DFT (LDA) predicts that Mn3Pd3Si2Ge (space group P-6) has a unit cell volume (9 atoms) of 120.8 Å³. DFT (PBEsol) gives NbRu5Ge4 (space group P4/mmm) a unit cell volume (10 atoms) of 138.4 Å³ and a volume per atom of 13.84 Å³. PET-MAD-S 1.6+D3(BJ) (machine-learned potential) gives ZnSnN2 (space group R3m) a unit cell volume (hexagonal axes, 12 atoms) of 160.9 Å³ and a volume per atom of 13.41 Å³. DFT (r2SCAN) gives orthorhombic CeRu2C2 (cerium ruthenium carbide) (space group Fddd, No. 70) a unit cell volume (Z = 8) of 552.8 Å³. DFT (r2SCAN) gives tetragonal LiCmCl4 (space group I41/a, No. 88) a unit cell volume (24 atoms) of 565.9 Å³. DFT (PBEsol) predicts that tetragonal SrPd2P4 (strontium palladium phosphide) (space group I4/mmm, No. 139) has a unit cell volume (Z = 2) of 265.5 Å³. HSEsol predicts that hexagonal Ti3Te4 (titanium telluride) (space group P63/m, No. 176) has a unit cell volume of 351.7 Å³ and a number of formula units Z of 2. r2SCAN+rVV10 predicts that bixbyite holmium oxide has a unit cell volume (80 atoms) of 1156 Å³ and a volume per atom of 14.45 Å³. r2SCAN+rVV10 predicts that triclinic C12H26Br2N2O2 (space group P-1, No. 2) has a unit cell volume (44 atoms) of 379.3 Å³ and a volume per atom of 8.620 Å³. TM gives cubic magnesium silicide (space group Fm-3m, No. 225) a unit cell volume (Z = 4) of 248.4 Å³. r2SCAN0 predicts that lanthanum zirconate pyrochlore has a unit cell volume (88 atoms) of 1250 Å³. HISS+SOC predicts that cubic intermetallic TiRu3 (space group Pm-3m, No. 221) has a unit cell volume of 54.51 Å³, a number of atoms in the cell of 4 and a volume per atom of 13.63 Å³. DFT (PBE) gives Mg3N2 (space group R-3c) a unit cell volume (hexagonal axes, Z = 6) of 368.4 Å³. BEEF-vdW predicts that Ca2Pd3RhGe2P2 (space group C2) has a unit cell volume of 362.8 Å³, a number of formula units Z of 2 and a volume per atom of 18.14 Å³. PBE+D3(BJ) predicts that cubic In3GaP4 (indium gallium phosphide) (space group P-43m, No. 215) has a unit cell volume of 193.3 Å³ and a number of formula units Z of 1. DFT (r2SCAN) predicts that triclinic SnCa2PF3 (space group P1, No. 1) has a unit cell volume (Z = 1) of 153.7 Å³. PET-OMat-S (machine-learned potential) gives orthorhombic TaW2MoP4 (tantalum tungsten molybdenum phosphide) (space group Amm2, No. 38) a unit cell volume of 238.5 Å³ and a number of atoms in the cell of 16. PET-OMat-S (machine-learned potential) predicts that cubic intermetallic TaW2Al (space group Fm-3m, No. 225) has a unit cell volume (Z = 4) of 261.4 Å³. rev-vdW-DF2 gives trigonal TaHf4S9Te (space group P3m1, No. 156) a unit cell volume of 330.8 Å³ and a number of atoms in the cell of 15. PET-OMat-S (machine-learned potential) gives CoPtPdAg (space group Pmmm) a unit cell volume of 60.22 Å³, a number of formula units Z of 1 and a volume per atom of 15.05 Å³. r2SCAN+U gives Cu7Mn11O24 (space group C2/m) a unit cell volume (Z = 2) of 873.6 Å³. DFT (r2SCAN) gives monoclinic intermetallic Ba2PdAu (space group P21/m, No. 11) a unit cell volume (8 atoms) of 258.4 Å³. DFT (r2SCAN) gives hexagonal YAlSi (yttrium aluminum silicide) (space group P-6m2, No. 187) a unit cell volume (3 atoms) of 60.26 Å³. PET-OMAD-S (machine-learned potential) gives Hg2SSe (space group I-42d) a unit cell volume of 432.2 Å³ and a number of formula units Z of 4.